DFT results

- Al1 As1 in #136: r2SCAN unit cell volume 191.6 Å³, number of atoms in the cell 8, volume per atom 23.95 Å³
- Al3 Rh1 Ru2 in #164: LAK unit cell volume 81.60 Å³, number of formula units Z 1, volume per atom 13.60 Å³
- Hg2 S1 Se1 in #186: PET-MAD-S 1.6 (machine-learned potential) unit cell volume 223.6 Å³, number of atoms in the cell 8, volume per atom 27.94 Å³
- Ge1 S2 Se2 Sn1 in #5: PBEsol unit cell volume 324.4 Å³, number of atoms in the cell 12